Calculated properties

AsGa3N4 in R3m, No. 160 by DFT (r2SCAN) => density 5.642 g/cm3, average nearest-neighbor distance 1.951 Å, length of lattice vector a 3.193 Å, length of lattice vector c 34.01 Å, ⟨dNN⟩ (As site, 4-fold coordination) 2.222 Å
W5Pt2 in I4/mmm, no spin by DFT (r2SCAN) => density 19.74 g/cm3, atomisation energy per atom 7.36 eV atom⁻¹, D(EF) 0.424 per eV per atom
amorphous Si65B35 oxide by r²SCAN+rVV10 (remark: a learned potential made the glass) => density 2.08 g/cm3
Ca2Fe2Si2C in C2/m, No. 12 by DFT (r2SCAN) => density 3.85 g/cm3
La2ZnO4 in Pnma, No. 62 by DFT (r2SCAN) => density 5.61 g/cm3, formation energy with respect to competing phases 37 meV/atom, atomisation energy per atom 6.02 eV atom⁻¹
As49Te40Se11 glass by r²SCAN+rVV10 (remark: a learned potential made the glass) => density 5.19 g/cm3
Li2Fe3Ni18B6 in R-3m, No. 166 by DFT (r2SCAN) => density 7.68 g/cm3, formation energy with respect to competing phases 46 meV/atom, atomisation energy per atom 4.97 eV atom⁻¹, D(EF) 0.54 per eV per atom
MnGa2 in P4/mmm, No. 123 by DFT (r2SCAN) => density 6.60 g/cm3